DFT results

At the DFT (r2SCAN) level, the (001) surface of ScCu2 (space group I4/mmm) (ending in Cu over Cu) shows a work function of 3.91 eV.

At the DFT (r2SCAN) level, a (11-20) slab of Nb2Ni3Ga (space group P6_3/mmc) shows a work function of 4.53 eV.

According to DFT (r2SCAN), a (11-20) slab of CaCu5-type ThNi5 has a work function of 3.97 eV.

At the DFT (r2SCAN) level, a (102) slab of CaNi2Ge2 (space group I4/mmm) (NM calculation) shows a work function of 3.61 eV.

According to DFT (r2SCAN), the (01-18) surface of Hf2Ta2CN3 (space group R-3m) has a work function of 2.70 eV.

According to r2SCAN+rVV10, the (110) surface of ThAs (space group Fm-3m) (ending in half a plane of ThAs over ThAs) has a work function of 2.99 eV.

According to DFT (r2SCAN), the (10-11) surface of YFeCo3B (space group P6/mmm) (ending in Y over Fe) has a work function of 3.09 eV.

According to DFT (r2SCAN), a (110) slab of Pd4B (space group C2/c) (top layer Pd, then Pd, Pd and B) has a work function of 4.66 eV.

At the DFT (r2SCAN) level, a (010) slab of Hf2Ti3Ge4 (space group P2_1/c) (13.7 Å slab) shows a work function of 3.43 eV.

At the DFT (r2SCAN) level, a (100) slab of G-phase Ti6Co7Al16 (top layer a half layer of Co, then Ti) shows a work function of 4.36 eV.

At the DFT (r2SCAN) level, the (110) surface of La2Pd3Al5 (space group Ibam) (ending in La over Pd) shows a work function of 3.37 eV.

At the DFT (r2SCAN) level, a (110) slab of Ca3Ni4In4 (space group I-43m) (top layer In, then 2 Ca) shows a work function of 3.44 eV.

At the DFT (r2SCAN) level, a (0001) slab of V5P3 (space group P6_3/mcm) shows a work function of 3.71 eV.

At the DFT (r2SCAN) level, a (0001) slab of aluminum diboride (space group P6/mmm) (top layer 2 B, then Al) shows a work function of 6.00 eV.

At the hybrid DFT (HSE06) level, a nanosheet of nickel selenide (space group P-3m1) (1L) (remark: doubtful) shows a work function of 4.99 eV.

According to DFT-PBEsol, a (0001) slab of MnPt2Al4 (space group R-3m) (13.5 Å slab) has a work function of 4.41 eV.

According to DFT (r2SCAN), the (001) surface of La3Co2B2N3 (space group I4/mmm) (ending in LaN over N) has a work function of 1.89 eV.

At the HSE12s+SOC level, a (110) slab of ordered IrIn0.5Ga0.5 (space group P4/mmm) (6.3 Å slab) shows a work function of 4.66 eV.

At the DFT (r2SCAN) level, the (100) surface of CaPdSi (space group P21/c) (ending in CaSi over Pd) shows a work function of 2.80 eV.

At the DFT (r2SCAN) level, a (11-20) slab of Y3Mg3RhPtCu (space group P-6) (top layer a half layer of Mg, then 2 Y) shows a work function of 2.96 eV.

At the DFT (r2SCAN) level, the (012) surface of Mg5In3 (space group Fmmm) shows a work function of 3.74 eV.

According to DFT (r2SCAN), the (100) surface of Sc8CoNi2 (space group C2/m) (ending in half a plane of Co over Sc) has a work function of 2.80 eV.

At the DFT (r2SCAN) level, a (102) slab of MoTc2Ge (space group P4_2/mmc) shows a work function of 4.49 eV.

At the DFT (r2SCAN) level, a (310) slab of Ho2In3 (space group P4/m) shows a work function of 3.56 eV.

According to DFT (r2SCAN), a (111) slab of YbCoC2 (space group Amm2) (top layer C, then C and Yb) has a work function of 3.93 eV.

At the DFT (r2SCAN) level, the (100) surface of NbRhSb (space group Pnma) shows a work function of 4.21 eV.

According to DFT (r2SCAN), a (10-1) slab of Fe3Al8 (space group C2/c) (top layer 2 Al, then Al) has a work function of 3.46 eV.

According to BEEF-vdW, a (100) slab of La3Ni2Ge2 (space group Immm) (10.6 Å slab) has a work function of 3.33 eV.

According to DFT (r2SCAN), the (101) surface of Ni5Rh4 (space group I4/mmm) has a work function of 4.68 eV.

According to DFT (r2SCAN), a (14-50) slab of Mn4Co3 (space group R-3) has a work function of 4.48 eV.

According to hybrid DFT (HSE06), a (100) slab of ZrAsS (space group Immm) (5.4 Å slab) has a work function of 3.45 eV.

According to hybrid DFT (HSE06), a (110) slab of ZrTa2NbN4 (space group P4mm) (11.0 Å slab) has a work function of 2.57 eV.